Calculated properties

Sc3TiRh4 (P4/mmm); r2SCAN; bandwidth of hyperbolic dispersion 0.00 eV; mean interband ε″ (800–2500 nm) 38
monoclinic NiPdZn₄ (No. 12); r2SCAN; bandwidth of hyperbolic dispersion 0.00 eV; mean interband ε″ (800–2500 nm) 21
tetragonal CuAuZn₂ (No. 139); r2SCAN; bandwidth of hyperbolic dispersion 0.00 eV; mean interband ε″ (800–2500 nm) 16
Sr4ScIn5 (P4/mmm); r2SCAN; bandwidth of hyperbolic dispersion 0.00 eV; mean interband ε″ (800–2500 nm) 25
Tl2PaSn2S6 (C2/m); r²SCAN+rVV10; bandwidth of hyperbolic dispersion 0.50 eV; mean interband ε″ (800–2500 nm) 1.0
orthorhombic Sc₃Au₄Zn₂ (No. 38); r2SCAN; bandwidth of hyperbolic dispersion 0.00 eV; mean interband ε″ (800–2500 nm) 37
orthorhombic Ba₂Zn₅Ge (No. 63); r2SCAN; bandwidth of hyperbolic dispersion 0.00 eV; mean interband ε″ (800–2500 nm) 39
orthorhombic BaMg₃ (No. 63); r2SCAN; bandwidth of hyperbolic dispersion 0.00 eV; mean interband ε″ (800–2500 nm) 43
orthorhombic CaAg₃Al₅ (No. 63); r2SCAN; bandwidth of hyperbolic dispersion 0.00 eV; mean interband ε″ (800–2500 nm) 45
ScRh3Zn2 (P-3m1); r2SCAN; bandwidth of hyperbolic dispersion 0.00 eV; mean interband ε″ (800–2500 nm) 30
Ca4Pt3Ag (Pmm2); r2SCAN; bandwidth of hyperbolic dispersion 0.00 eV; mean interband ε″ (800–2500 nm) 15
hexagonal Sc₃Ir₂PdAl₃ (No. 189); r2SCAN; bandwidth of hyperbolic dispersion 0.00 eV; mean interband ε″ (800–2500 nm) 43
Zr2PtGa (P21/m); r2SCAN; bandwidth of hyperbolic dispersion 0.00 eV; mean interband ε″ (800–2500 nm) 37
tetragonal CaCoSi (No. 129); r²SCAN+rVV10; bandwidth of hyperbolic dispersion 0.00 eV; mean interband ε″ (800–2500 nm) 19
tetragonal Nb₅Rh₄Cu (No. 123); r2SCAN; bandwidth of hyperbolic dispersion 0.00 eV; mean interband ε″ (800–2500 nm) 41
monoclinic Ta₂Mo₉ (No. 12); r2SCAN; bandwidth of hyperbolic dispersion 0.00 eV; mean interband ε″ (800–2500 nm) 35
tetragonal MnCoAl₅ (No. 123); r2SCAN; bandwidth of hyperbolic dispersion 0.00 eV; mean interband ε″ (800–2500 nm) 24
orthorhombic YPtZn (No. 63); r2SCAN; bandwidth of hyperbolic dispersion 0.00 eV; mean interband ε″ (800–2500 nm) 29
orthorhombic ScMg₅Rh₆ (No. 65); r2SCAN; bandwidth of hyperbolic dispersion 0.00 eV; mean interband ε″ (800–2500 nm) 22
rhombohedral Sc₃Pd₂Zn₇ (No. 166); r2SCAN; bandwidth of hyperbolic dispersion 0.00 eV; mean interband ε″ (800–2500 nm) 41
monoclinic Y₄SiSbSe₂ (No. 10); r²SCAN+rVV10; bandwidth of hyperbolic dispersion 0.00 eV; mean interband ε″ (800–2500 nm) 3.0
Ni2GeP (Pnma); r2SCAN; bandwidth of hyperbolic dispersion 0.00 eV; mean interband ε″ (800–2500 nm) 37
monoclinic Sr₄Ge₂Bi₅ (No. 10); r²SCAN+rVV10; bandwidth of hyperbolic dispersion 0.05 eV; mean interband ε″ (800–2500 nm) 28
Ca2NiCu3Ge4 (P-4m2); r2SCAN; bandwidth of hyperbolic dispersion 0.00 eV; mean interband ε″ (800–2500 nm) 31
tetragonal La₂Au₂In (No. 127); r2SCAN; bandwidth of hyperbolic dispersion 0.00 eV; mean interband ε″ (800–2500 nm) 36
monoclinic Pd₈AlP₂ (No. 12); r2SCAN; bandwidth of hyperbolic dispersion 0.00 eV; mean interband ε″ (800–2500 nm) 40
monoclinic La₃MgPt (No. 12); r2SCAN; bandwidth of hyperbolic dispersion 0.00 eV; mean interband ε″ (800–2500 nm) 44
orthorhombic Y₃Rh₄Si₄ (No. 71); r2SCAN; bandwidth of hyperbolic dispersion 0.00 eV; mean interband ε″ (800–2500 nm) 45
orthorhombic Ca₄Pd₃Zn (No. 25); r2SCAN; bandwidth of hyperbolic dispersion 0.00 eV; mean interband ε″ (800–2500 nm) 29
monoclinic Mg₅In₆ (No. 12); r2SCAN; bandwidth of hyperbolic dispersion 0.00 eV; mean interband ε″ (800–2500 nm) 73
tetragonal CaCoZnP (No. 129); r2SCAN; bandwidth of hyperbolic dispersion 0.02 eV; mean interband ε″ (800–2500 nm) 36
orthorhombic Ca₂AgNiN₂ (No. 47); r2SCAN; bandwidth of hyperbolic dispersion 1.37 eV; mean interband ε″ (800–2500 nm) 1.5